{"compound": "AcMg₂In₂", "space_group": "I4/mmm, #139", "method": "r2SCAN", "Vzz(Ac) [×10²¹ V/m²]": 12.9, "η of the EFG at Ac": 0.00, "Vzz(Mg) [×10²¹ V/m²]": -0.74, "η of the EFG at Mg": 0.00, "size of the Mg NMR quadrupolar coupling CQ [MHz]": 3.56, "frequency of the uppermost Mg NQR line [MHz]": 1.07}
{"compound": "Ca2Ag3AsO6", "space_group": "C2/m", "method": "r²SCAN + spin-orbit coupling", "undoped electrical conductivity over relaxation time along the best-conducting direction at 900 K [×10¹⁸ per Ω m s]": 0.0028, "undoped conductivity-to-relaxation-time ratio in the second most conductive principal direction at 900 K [×10¹⁸ per Ω m s]": 0.0013, "σ3/τ (undoped, 900 K) [×10¹⁸ per Ω m s]": 0.0011}
{"compound": "ScNpMoO6", "space_group": "P42nm", "method": "r2SCAN", "spontaneous magnetization [T]": 0.40}
{"compound": "Sc₄Au₃Zn", "space_group": "R-3m, #166", "method": "r2SCAN", "ε1 at 633 nm": -1.2, "imaginary part of the dielectric function at 633 nm": 8.7}
{"compound": "ScFe₅", "space_group": "P6/mmm, #191", "system": "+4.5% shear strain between [1-100] and [11-20]", "method": "r2SCAN", "N(E) within ~0.2 eV of EF [states/eV per atom]": 0.760, "spin polarization P close to the Fermi level [%]": -61.93, "maximum site-projected spin moment [Bohr magnetons]": 2.711, "E(ε) − E(0) [meV per atom]": 4.940, "shear stress component [GPa]": 2.622}
{"compound": "YRhBi", "space_group": "P-62m, #189", "method": "r2SCAN", "Y 4d PDOS at EF (states/eV/Y atom)": 0.38, "Rh 4d PDOS at EF (states/eV/Rh atom)": 0.57, "Bi 6s PDOS at EF (states/eV/Bi atom)": 0.071, "Bi 6p PDOS at EF (states/eV/Bi atom)": 0.28}
{"compound": "CsCoRu₂O₈", "space_group": "R-3, #148", "method": "r²SCAN+U", "mean atomic volume [A^3/atom]": 16.9}
{"compound": "CaRhIrP₂", "space_group": "P3₂21, #154", "method": "r2SCAN", "first-order pressure coefficient of the electronic gap [meV/GPa]": 6.7, "computed V(dE_g/dV) [eV]": -0.96, "computed volume deformation potential of the minimum direct band gap [eV]": -1.29, "bulk modulus under hydrostatic loading [GPa]": 142}
{"compound": "Sr₂In₆Sn", "space_group": "P-3m1, #164", "method": "r2SCAN", "remark": "metallic, and in good metals electrons carry most of the heat", "ratio of bulk modulus to shear modulus": 2.74, "vl [km/s]": 3.11, "vt [km/s]": 1.54, "mean acoustic wave velocity [km/s]": 1.73, "T_Debye [K]": 168, "lower limit of lattice thermal conductivity [W m-1 K-1]": 0.37}
{"compound": "a-Al₂₁.₆Hf₁₈.₄O₄₁.₄N₁₈.₆", "method": "r²SCAN+rVV10", "remark": "a learned potential made the glass", "amorphous limit of thermal conductivity (Cahill–Pohl) at 300 K [W m-1 K-1]": 1.1, "high-temperature minimum thermal conductivity (Cahill model) [W m-1 K-1]": 1.3, "compressional wave velocity [km/s]": 5.66, "transverse acoustic velocity [km/s]": 3.08}
{"compound": "ThNBr (thorium nitride bromide)", "space_group": "P4/nmm, #129", "system": "N-on-Br antisite defect (N_Br)", "method": "HSE06", "remark": "further charges may be stable", "trap level Et − Ev (3+/4+) [eV]": 0.57, "trap depth Ec − Et (3+/4+) [eV]": 3.06, "trap level Et − Ev (2+/3+) [eV]": 0.62, "trap depth Ec − Et (2+/3+) [eV]": 3.01, "trap level Et − Ev (1+/2+) [eV]": 1.02, "trap depth Ec − Et (1+/2+) [eV]": 2.60}
{"compound": "YScO₂", "space_group": "R-3m, #166", "method": "r2SCAN", "CIELAB lightness": 76, "CIELAB a*": -9, "b*": 21, "colour coordinate C* (CIELAB)": 23}
{"compound": "PbBeZn₂S₄", "space_group": "P3m1, #156", "method": "HSE06", "computed VBM–CBM gap [eV]": 1.39}
{"compound": "Sc₃RhAl₃Sn₂ (10-10)", "space_group": "P-62m, #189", "system": "12.0 Å film", "method": "r2SCAN", "surface energy σ [J/m2]": 1.12}
{"compound": "Cs3Sr(BO3)2", "space_group": "P-3m1", "method": "r2SCAN", "plasma energy ħω_p [eV]": 0.66, "√⟨v_F²⟩ [×10⁵ m/s]": 0.81, "λ × ρ0 [×10⁻¹⁶ Ω m²]": 93.0, "minimum unscreened plasma frequency [eV]": 0.13, "ωp,max [eV]": 0.80, "electrical resistivity times electron mean free path (ρ·λ) for transport along the best axis [×10⁻¹⁶ Ω m²]": 63.0}
{"compound": "Ni₇Rh₂Pd", "space_group": "P-1, #2", "method": "r2SCAN", "formation energy [eV per atom]": 0.03}
{"compound": "Ca₃NbAs₃O", "space_group": "Pnma, #62", "method": "r²SCAN shifted to the HSE06 gap", "computed absorption onset relative to the band gap [eV]": 0.08, "direct absorption edge (α = 10 μm⁻¹) [eV]": 2.11, "direct absorption coefficient at 589 nm [per μm]": 9.4, "theoretical maximum power conversion efficiency of a 0.5 μm thick solar cell from direct absorption [%]": 24.4}
{"compound": "CsH₂N", "space_group": "Cm, #8", "system": "+1% biaxial strain in the (100) plane", "method": "r2SCAN", "lowest zone-center optical phonon frequency (negative if imaginary) [1/cm]": 58.83, "average ε∞": 2.665, "long-wavelength index of refraction (isotropic average)": 1.632}
{"compound": "ZnFeP₂O₇", "space_group": "P2₁/c, #14", "method": "r²SCAN+U", "mh* (∥ a) [m_0]": 37}
{"compound": "La₂Fe₇", "space_group": "R-3m, #166", "method": "r²SCAN + spin-orbit coupling", "magnetic anisotropy constant K [MJ/m³]": -1.72, "E_MCA [meV per magnetic atom]": -0.23, "magnetization due to electron spin [T]": 1.29}
{"compound": "CuMgIn₄S₈", "space_group": "R3m, #160", "method": "r2SCAN", "avg. Bader charge (Cu) [e]": 0.71, "avg. Bader charge (Mg) [e]": 1.70, "avg. Bader charge (In) [e]": 1.44, "avg. Bader charge (S) [e]": -1.02}
{"compound": "TiSb3(PO4)6", "space_group": "R3", "method": "r²SCAN+U shifted to the HSE06 gap", "computed absorption onset relative to the band gap [eV]": 0.14, "direct absorption edge (α = 10 μm⁻¹) [eV]": 1.39, "direct absorption coefficient at 589 nm [per μm]": 0.00, "theoretical maximum power conversion efficiency of a 0.5 μm thick solar cell from direct absorption [%]": 13.4}
{"compound": "Sb₂Te₃ (antimony(III) telluride)", "space_group": "C2/m, #12", "system": "electrons in the conduction band", "method": "HSE06 + spin-orbit coupling", "peak thermoelectric power factor per relaxation time at 300 K [×10¹⁰ W/(m K² s)]": 8.9, "peak thermoelectric power factor per relaxation time at 600 K [×10¹⁰ W/(m K² s)]": 20, "peak thermoelectric power factor per relaxation time at 900 K [×10¹⁰ W/(m K² s)]": 29}
{"compound": "Sr2Mg6Sn3", "space_group": "P-62m", "method": "r2SCAN", "Sr 4d PDOS at EF (states/eV/Sr atom)": 0.47, "Sn 5s PDOS at EF (states/eV/Sn atom)": 0.011, "Sn 5p PDOS at EF (states/eV/Sn atom)": 0.29}
{"compound": "Ca₂PtGeP₄", "space_group": "P-1, #2", "method": "r2SCAN", "mean atomic volume [A^3/atom]": 20.7}
{"compound": "Eu (europium)", "space_group": "Im-3m, #229", "method": "HSEsol", "mean atomic volume [A^3/atom]": 46.8}
{"compound": "ZnInGaGeN₄", "space_group": "Pm, #6", "method": "r2SCAN", "lowest zone-center optical phonon frequency (negative if imaginary) [1/cm]": 105.3}
{"compound": "BaCaAl", "space_group": "I4mm, #107", "method": "r2SCAN", "absorptive part of the interband relative permittivity at 0.5 eV": 54, "absorptive part of the interband relative permittivity at 0.75 eV": 54, "absorptive part of the interband relative permittivity at 1 eV": 42, "absorptive part of the interband relative permittivity at 1.25 eV": 24, "absorptive part of the interband relative permittivity at 1.5 eV": 17, "absorptive part of the interband relative permittivity at 2 eV": 9.8}
{"compound": "CsRbCuAuCl₆", "space_group": "I-4m2, #119", "method": "mBJ", "electron band mass [m_0]": 0.46}
{"compound": "Ga₂Sn₃", "space_group": "I4/mmm, #139", "method": "r2SCAN", "mean atomic volume [A^3/atom]": 23.7}
{"compound": "double perovskite Nd₂CoMnO₆", "method": "r²SCAN+U", "C44 [GPa]": 100, "C55 [GPa]": 85.3, "C66 [GPa]": 80.7, "C15 [GPa]": -2.0, "C25 [GPa]": 7.4, "C35 [GPa]": -7.2}
{"compound": "NaTl-type LiIn", "method": "optB88-vdW", "a-axis lattice constant [Å]": 6.878, "measured": "a = 6.789 Å (NaTl type)"}